Q: What does LAK give for CaAuAl6 (P4/mmm)?
A: The conventional cell volume (8 atoms) is 158.4 Å³.

Task: estimate the DFT (PBEsol) result for Al1 Ga2 In1 N1 P3 (Pmm2).
Answer: volume of the unit cell (8 atoms) 147.2 Å³ and volume per atom 18.41 Å³

Task: estimate the HSE06 hybrid DFT result for Ba2Sr2N2FBr (P2/m).
Answer: volume of the conventional unit cell 385.0 Å³ and number of atoms in the cell 16

Task: estimate the r2SCAN+rVV10 result for CuIn2Te3Br (P1).
Answer: unit cell volume 230.4 Å³, number of atoms in the cell 7 and volume per atom 32.91 Å³

Q: What does r2SCAN+U give for Cu5 O12 Rb5 (C2/m)?
A: The unit cell volume (44 atoms) is 964.5 Å³.

Q: What does r2SCAN+U give for PbCuCoF₆ (lead copper cobalt fluoride) (C2/c)?
A: The cell volume is 523.4 Å³ and the number of atoms in the cell is 36.

Task: estimate the r2SCAN+D3(BJ) result for Bi1 Sb1 Se3 (Cm).
Answer: unit cell volume 857.5 Å³ and number of formula units Z 6

Task: estimate the MACE-MPA-0 (machine-learned potential) result for TiNbAl₄ intermetallic (F4̄3m).
Answer: conventional cell volume 386.6 Å³, number of atoms in the cell 24 and volume per atom 16.11 Å³

Q: What does r2SCAN meta-GGA give for Ca4MgTe4S (Immm)?
A: The cell volume V (20 atoms) is 592.2 Å³.

Q: What does r2SCAN meta-GGA give for Ag₂MgSnTe₄ (silver magnesium tin telluride) (I4̄2m)?
A: The unit cell volume is 538.4 Å³ and the number of formula units Z is 2.

Q: What does DFT (PBEsol) give for Ca5 N2 Se2 (C2/m)?
A: The volume of the unit cell is 382.1 Å³, the number of formula units Z is 2 and the volume per atom is 21.23 Å³.

Task: estimate the rVV10 result for V2MoS2Se4 (P3m1).
Answer: unit cell volume (9 atoms) 186.2 Å³

Task: estimate the r2SCAN meta-GGA result for Mn2CoRu (Imm2).
Answer: unit cell volume (8 atoms) 104.0 Å³

Task: estimate the HISS result for BaMg₃La₂ intermetallic (P4/mmm).
Answer: unit cell volume (Z = 1) 210.6 Å³

Q: What does r2SCAN meta-GGA give for Ni₃Pd intermetallic (Pmm2)?
A: The cell volume is 47.48 Å³ and the number of atoms in the cell is 4.

Q: What does SevenNet-l3i5 (machine-learned potential) give for TaNb₃Ni₄Si₄ (tantalum niobium nickel silicide) (Pm)?
A: The volume of the conventional unit cell is 163.5 Å³, the number of formula units Z is 1 and the volume per atom is 13.62 Å³.

Task: estimate the HSE06 hybrid DFT result for Cu3 Nb1 Ru3 Ta2 Ti3 (Cmm2).
Answer: cell volume 354.2 Å³ and number of formula units Z 2

Q: What does r2SCAN+rVV10 give for Cs₂KInAs₂ (cesium potassium indium arsenide) (Ibam)?
A: The cell volume (Z = 4) is 860.4 Å³.

Q: What does DFT (PBE) give for Pt₂PdIrSi₄ (platinum palladium iridium silicide) (Pm)?
A: The unit-cell volume is 120.7 Å³ and the number of atoms in the cell is 8.

Task: estimate the r2SCAN meta-GGA result for Sc2Ti2PtB5 (Cmcm).
Answer: unit cell volume 453.6 Å³, number of atoms in the cell 40 and volume per atom 11.34 Å³

Q: What does DFT (PBEsol) give for In4 N3 P1 (Cm)?
A: The unit cell volume is 282.9 Å³ and the number of atoms in the cell is 16.

Q: What does r2SCAN meta-GGA give for O56 Si7 Sn1 V16 (R3̄)?
A: The volume of the conventional unit cell (hexagonal axes) is 3286 Å³, the number of formula units Z is 3 and the volume per atom is 13.69 Å³.

Task: estimate the DFT (PBEsol) result for 2H-Ge.
Answer: conventional cell volume (4 atoms) 92.56 Å³

Q: What does PET-OMAD-S (machine-learned potential) give for Ag1 Cl6 Cs1 In1 K1 (F4̄3m)?
A: The volume of the conventional unit cell is 1101 Å³, the number of atoms in the cell is 40 and the volume per atom is 27.53 Å³.